Computed values

When Re_Si (4-fold site) in Pt2Si3 (No. 194) (on 1 of 18 sublattice sites) is calculated with HSE06, the density of states within about 0.4 eV of the Fermi energy is 0.243 states/eV per atom.

When Ga substituting for Al in Ti8Al2C3N3 (P-3m1) (12.5% Ga) is calculated with PBEsol, the density of states within about 0.4 eV of the Fermi energy is 0.321 states/eV per atom.

When Ba2PdO2F2 (No. 139) is calculated with BLYP, the density of states within about 0.4 eV of the Fermi energy is 0.465 states/eV per atom.

When Pt3Pd3GeSi2 (No. 143) is calculated with r2SCAN, the density of states within about 0.4 eV of the Fermi energy is 0.205 states/eV per atom.